{"compound": "AgCuZnSiTe4", "space_group": "I-4", "method": "Boltzmann equation in r2SCAN", "max/min LTC anisotropy at 300 K (DFT-r2SCAN + BTE)": 1.22, "lattice thermal conductivity along the least conductive direction at 300 K (BTE, r2SCAN) [W/(m·K)]": 2.46, "mean relative phonon linewidth at 300 K (r2SCAN) [%]": 1.9, "directionally averaged lattice thermal conductivity κL at 300 K from the r2SCAN phonon BTE [W/(m·K)]": 2.83}
{"compound": "Ag2InGaTe4", "space_group": "I-4", "method": "Boltzmann equation in r2SCAN", "max/min LTC anisotropy at 300 K (DFT-r2SCAN + BTE)": 1.03, "lattice thermal conductivity along the least conductive direction at 300 K (BTE, r2SCAN) [W/(m·K)]": 1.67, "mean relative phonon linewidth at 300 K (r2SCAN) [%]": 4.0, "directionally averaged lattice thermal conductivity κL at 300 K from the r2SCAN phonon BTE [W/(m·K)]": 1.71}
{"compound": "Cu2SiTe3", "space_group": "Cc", "method": "Boltzmann equation in r2SCAN+rVV10", "max/min LTC anisotropy at 300 K (DFT-r2SCAN + BTE)": 1.07, "lattice thermal conductivity along the least conductive direction at 300 K (BTE, r2SCAN) [W/(m·K)]": 6.78, "⟨Γ/ω⟩ (phonon BTE, r2SCAN, 300 K) [%]": 1.22, "mean phonon thermal conductivity κph at 300 K calculated using r2SCAN with van der Waals corrections [W/(m·K)]": 7}
{"compound": "Mg2ZnS3", "space_group": "Cc", "method": "Boltzmann equation in r2SCAN", "max/min LTC anisotropy at 300 K (DFT-r2SCAN + BTE)": 1.20, "lattice thermal conductivity along the least conductive direction at 300 K (BTE, r2SCAN) [W/(m·K)]": 11.64, "⟨Γ/ω⟩ (phonon BTE, r2SCAN, 300 K) [%]": 0.87, "average κL (r2SCAN, 300 K) [W/(m·K)]": 12.8}